Computed values

Task: estimate the PET-OMAD-S (machine-learned potential) result for LaAgIn5 (P4/mmm).
Answer: cell volume (7 atoms) 174.3 Å³

Task: estimate the SevenNet-0 (machine-learned potential) result for Ag5SF4 (I4/m).
Answer: cell volume (Z = 2) 322.4 Å³

Q: What does MACE-MPA-0 (machine-learned potential) give for Y2BiSbO7 (Imma)?
A: The cell volume (Z = 4) is 624.9 Å³.

Task: estimate the r2SCAN meta-GGA result for Y3NiGa10 (Pmmm).
Answer: volume of the unit cell 261.4 Å³ and number of atoms in the cell 14

Task: estimate the r2SCAN meta-GGA result for Nb8Ru3Zn (P4/mmm).
Answer: unit cell volume 199.0 Å³ and number of formula units Z 1

Q: What does r2SCAN meta-GGA give for Y3Zn4Ge4 (Immm)?
A: The unit cell volume is 422.4 Å³, the number of formula units Z is 2 and the volume per atom is 19.20 Å³.

Task: estimate the HSE06 hybrid DFT result for Y2Ag2ZnHgGa4 (C222).
Answer: cell volume (20 atoms) 395.7 Å³

Q: What does DFT (PBEsol) give for B3 BeTe?
A: The conventional cell volume (Z = 4) is 176.8 Å³.

Q: What does r2SCAN meta-GGA give for Mg2SeTe (I-42d)?
A: The cell volume is 475.4 Å³, the number of formula units Z is 4 and the volume per atom is 29.71 Å³.

Q: What does PBEsol+D3(BJ) give for LiBiO2 (P2_1/m)?
A: The unit cell volume (Z = 2) is 111.6 Å³.

Task: estimate the DFT-LDA result for TaNbS5 (I4mm).
Answer: unit-cell volume 459.9 Å³, number of formula units Z 2 and volume per atom 32.85 Å³

Q: What does r2SCAN+rVV10 give for Ag2BaSiTe4 (I-42m)?
A: The unit cell volume is 503.8 Å³ and the number of atoms in the cell is 16.

Q: What does BLYP give for Cu2AlN2I (I-4m2)?
A: The cell volume V (Z = 2) is 180.2 Å³.

Q: What does r2SCAN+rVV10 give for TeS2 (R-3m)?
A: The conventional cell volume (hexagonal axes, 9 atoms) is 224.5 Å³ and the volume per atom is 24.94 Å³.

Q: What does PET-OMat-S (machine-learned potential) give for ZnSnBi2 (I-42d)?
A: The unit-cell volume is 581.6 Å³, the number of atoms in the cell is 16 and the volume per atom is 36.35 Å³.

Q: What does r2SCAN meta-GGA give for SrMg2Ga4 (Immm)?
A: The cell volume (Z = 2) is 313.5 Å³.

Q: What does MACE-MPA-0 (machine-learned potential) give for OsPd5 (Cmmm)?
A: The cell volume V (Z = 2) is 181.1 Å³.

Task: estimate the DFT (PBEsol) result for TiCo4Cu (F-43m).
Answer: volume of the conventional unit cell 274.4 Å³ and number of formula units Z 4

Q: What does PET-MAD-S 1.6+D3(BJ) (machine-learned potential) give for MgO?
A: The volume of the unit cell is 73.11 Å³ and the number of atoms in the cell is 8.

Q: What does r2SCAN+U give for spinel MgMn2O4 (I4_1/amd)?
A: The conventional cell volume (Z = 4) is 306.0 Å³.

Q: What does r2SCAN+rVV10 give for GeAs2O7 (Pnn2)?
A: The unit cell volume (Z = 2) is 254.0 Å³ and the volume per atom is 12.70 Å³.

Task: estimate the MACE-MPA-0 (machine-learned potential) result for Na9Ga4 (Cmcm).
Answer: cell volume 1381 Å³, number of atoms in the cell 52 and volume per atom 26.56 Å³

Q: What does DFT (PBE) give for ScRhSn (Pnma)?
A: The cell volume V (Z = 4) is 236.3 Å³.

Q: What does HSE06 hybrid DFT give for CaAuZn (Pnma)?
A: The cell volume V is 261.0 Å³ and the number of formula units Z is 4.

Q: What does r2SCAN meta-GGA give for GaN (P6_3/mmc)?
A: The volume of the unit cell is 44.93 Å³ and the number of atoms in the cell is 4.

Task: estimate the DFT (PBE) result for LaCo6Ni6B6 (R-3m).
Answer: cell volume (hexagonal axes) 577.4 Å³ and number of formula units Z 3

Q: What does r2SCAN meta-GGA give for SrCu2(BO3)2 (I4/mcm)?
A: The volume of the unit cell (44 atoms) is 541.2 Å³ and the volume per atom is 12.30 Å³.

Q: What does r2SCAN meta-GGA give for SrPbHf2O6 (P4/mmm)?
A: The cell volume (Z = 1) is 139.0 Å³.

Q: What does DFT (PBE) give for YLuTaNbO8 (P2)?
A: The cell volume V is 148.5 Å³ and the number of atoms in the cell is 12.

Q: What does HSE06 hybrid DFT give for RuPt2CuAl2 (P-4m2)?
A: The unit cell volume (6 atoms) is 99.39 Å³ and the volume per atom is 16.57 Å³.

Task: estimate the DFT (PBEsol) result for Ir2Co3NiAl2 (Pmmm).
Answer: unit cell volume 96.50 Å³ and number of formula units Z 1

Q: What does r2SCAN+rVV10 give for La4Pt2Bi (Cmcm)?
A: The unit cell volume is 887.3 Å³, the number of formula units Z is 4 and the volume per atom is 31.69 Å³.